Calculated properties

compound  symmetry  functional  remark  result
silver tin telluride Ag$_6$SnTe$_4$  Fmm2, #42  r2SCAN+rVV10  may be too low, without LO-TO splitting  phonon cutoff frequency 160 cm^-1
strontium tin arsenide Sr$_5$Sn$_2$As$_6$  Pbam, #55  r2SCAN+rVV10  -  phonon cutoff frequency 231 cm^-1; highest long-wavelength LO phonon frequency ω$_{LO}$ 230 cm^-1; phonon band centre 126 cm^-1; first-moment Debye temperature 241 K; largest gap in the phonon spectrum 0 cm^-1; E$_{ZPE}$ 23.4 meV/atom
yttrium iron oxide Y$_3$FeO$_6$  Cmc2$_1$, #36  r2SCAN+U  -  phonon cutoff frequency 680 cm^-1; highest long-wavelength LO phonon frequency ω$_{LO}$ 673 cm^-1; phonon band centre 333 cm^-1; first-moment Debye temperature 640 K; largest gap in the phonon spectrum 17 cm^-1; E$_{ZPE}$ 62.0 meV/atom
Ba3AlSb3  Cmce  r2SCAN+rVV10  -  phonon cutoff frequency 294 cm^-1; highest long-wavelength LO phonon frequency ω$_{LO}$ 294 cm^-1; phonon band centre 109 cm^-1; first-moment Debye temperature 210 K; largest gap in the phonon spectrum 111 cm^-1; E$_{ZPE}$ 20.3 meV/atom
AgCuHgSnTe$_4$  I-4, #82  r2SCAN+rVV10  may be too low, without LO-TO splitting  phonon cutoff frequency 189 cm^-1
silver palladium oxide Ag$_2$PdO$_2$  Immm, #71  DFT (r2SCAN)  may be too low, without LO-TO splitting  phonon cutoff frequency 524 cm^-1
Na$_2$Mg(SeO$_4$)$_2$·2H$_2$O  P-1, #2  DFT (r2SCAN)  -  phonon cutoff frequency 3489 cm^-1; highest long-wavelength LO phonon frequency ω$_{LO}$ 3489 cm^-1; phonon band centre 659 cm^-1; first-moment Debye temperature 1265 K; largest gap in the phonon spectrum 1552 cm^-1; E$_{ZPE}$ 122.6 meV/atom
NaBaCe$_2$(CO$_3$)$_4$F  P6$_3$/mmc, #194  r2SCAN+U  -  phonon cutoff frequency 1553 cm^-1; highest long-wavelength LO phonon frequency ω$_{LO}$ 1553 cm^-1; phonon band centre 511 cm^-1; first-moment Debye temperature 980 K; largest gap in the phonon spectrum 303 cm^-1; E$_{ZPE}$ 95.0 meV/atom